DFT results

Q: What does DFT-HSE06 give for copper substituting for zinc (CuZn) in zinc-blende ZnSe (remark: further charges may be stable)?
A: The emission width at 300 K (electron capture at charge 0) is 0.24 eV.

Q: What does TPSS give for MgFePt2 (Pmmm)?
A: The density of states within about 0.4 eV of the Fermi level is 0.506 states/eV per atom, the spin polarisation near the Fermi level is -51.01 % and the largest spin moment on one atom is 3.226 μB.

Task: estimate the DFT-HSE06 result for CsFeF6 (R-3).
Answer: theoretical least direct gap 4.26 eV, density 3.43 g/cm³ and energy above competing phases -36 meV/atom

Task: estimate the DFT-r2SCAN result for VCrB (vanadium chromium boride) (Cmcm, #63).
Answer: mean Bader basin volume (V) 9.1 Å³, mean Bader basin volume (Cr) 12.7 Å³ and mean Bader basin volume (B) 8.8 Å³

Q: What does DFT-HSE06 give for a two-dimensional (2D) nanosheet of PtSe4 (platinum selenide)?
A: The electron affinity is 5.03 eV.

Task: estimate the DFT-r2SCAN result for SrCaNb2O7 (Cmcm).
Answer: density 4.67 g/cm³ and cohesive energy 6.49 eV/atom

Task: estimate the r²SCAN+rVV10 result for K2SrThS4 (P2/m).
Answer: elastic constant (C46) 7.2 GPa

Task: estimate the DFT-r2SCAN result for IrCuSn4 (I41/amd).
Answer: mean Bader charge (Ir) -1.28 e, mean Bader charge (Cu) -0.40 e and mean Bader charge (Sn) 0.42 e

Task: estimate the DFT-r2SCAN result for LiNdGeO4 (Pbcn).
Answer: formation energy -2.68 eV/atom

Task: estimate the SCAN result for MgMoN2 (P63/mmc) (+2.4% biaxial strain in the (11-20) plane).
Answer: energy relative to the unstrained cell 19.58 meV/atom and mean in-plane stress, positive in tension 13.17 GPa

Q: What does DFT-HSE06 give for the titanium–vacancy complex (TiMo–VS) in 2H-molybdenum(IV) sulfide (P63/mmc, #194) (remark: shallow levels aren't counted)?
A: The highest stable charge is 0 e and the lowest stable charge is -2 e.

Q: What does r²SCAN+rVV10 give for F-43m CdTe(100) on I-42d ZnSnSb2(100), fit 3?
A: The work of separation is 1.09 J/m² and the shortest distance across is 2.67 Å.

Q: What does DFT-r2SCAN give for TbPd2Ge2 (terbium palladium germanide) (I4/mmm, #139)?
A: The rms displacement at 298 K (Tb, c) is 0.096 Å, the rms displacement at 298 K (Tb, perpendicular to c) is 0.088 Å, the rms displacement at 298 K (Pd, c) is 0.103 Å, the rms displacement at 298 K (Pd, perpendicular to c) is 0.097 Å, the rms displacement at 298 K (Ge, c) is 0.087 Å and the rms displacement at 298 K (Ge, perpendicular to c) is 0.093 Å.

Q: What does r²SCAN+rVV10 give for K2UZr2S6 (potassium uranium zirconium sulfide) (C2/m, #12)?
A: The formation energy is -1.81 eV/atom.

Q: What does HSE06+D3 give for C16H16N2S4 (P-1)?
A: The lattice constant a is 5.922 Å, the lattice constant b is 8.240 Å, the lattice constant c is 9.152 Å, the density is 1.455 g/cm³, the mean distance to the nearest neighbour is 1.199 Å and the shortest distance from S to its first shell of neighbours is 1.637 Å.

Task: estimate the BLYP result for europium trifluoride (Pnma, #62).
Answer: formation energy -3.74 eV/atom
When it is measured, the formation enthalpy is -1619 kJ/mol.